First-principles data

Formula & Space group & Case & expt. & Method & Remark & Result \\
\hline
CoAlBO4 & Pnma & - & - & r²SCAN+U & - & volume 8.8 Å³/atom \\
Ag2HgSeBr2 & Cmc2_1 & - & - & r²SCAN+rVV10 & - & nearest neighbours (Hg–Se) 2.50 Å; nearest neighbours (Ag–Se) 2.66 Å; nearest neighbours (Ag–Br) 2.69 Å \\
(130) Mg2CdO3 surface & Immm & - & - & r²SCAN+rVV10 & - & surface energy 1.09 J/m2 \\
MgZrInAl & Pmmm & - & - & r2SCAN & - & elastic constant (C11) 167 GPa; elastic constant (C12) 49.2 GPa; elastic constant (C13) 57.6 GPa; elastic constant (C22) 160 GPa; elastic constant (C23) 36.2 GPa; elastic constant (C33) 168 GPa \\
BaRh2In9 & P6/mmm & - & - & r2SCAN & - & permittivity at 633 nm (ε1) -7.4; permittivity at 633 nm (ε2) 29 \\
chalcopyrite In0.5Ga0.5As & - & C-on-As substitution, in the growth environment that most promotes this defect & - & r²SCAN+rVV10 with HSE06 band edges & - & formation energy with Fermi level at valence band top (charge 0) 2.55 eV; formation energy with Fermi level at valence band top (charge -1) 2.57 eV \\
Mn3Ga & P6_3/mmc & - & Mn3Ga (tetragonal D0_22, I4/mmm): saturation moment per atom 0.25 μB (approximate value) & HSE06 & - & magnetic moment 2.49 μB/atom \\
NbFeIrPt & I-4m2 & - & - & r2SCAN & metallic, and in good metals electrons carry most of the heat & bulk over shear modulus 2.14; longitudinal sound speed 5.22 km/s; transverse sound speed 2.80 km/s; mean sound speed 3.12 km/s; Debye temperature 379 K; minimum lattice thermal conductivity 1.0 W/(m K) \\
BaAlBO4 & Cm & - & - & HSE06 & - & calculated least direct gap 6.10 eV; calculated band gap with spin-orbit coupling 6.06 eV \\
Ba2ZnAsN & P2_1/m & 300 K & - & r²SCAN+rVV10 & - & median free path (heat carriers) 25 nm; median speed (heat carriers) 1.9 km/s; median lifetime (heat carriers) 12 ps \\
Al3PAs2 & P3m1 & +1% uniaxial strain parallel to [1-100] & - & PBEsol & - & energy relative to the unstrained cell 0.742 meV/atom; uniaxial stress, positive in tension 1.104 GPa \\
MgZr2Cu2 & P4/mbm & - & - & r2SCAN & - & permittivity at 633 nm (ε1) -3.6; permittivity at 633 nm (ε2) 20 \\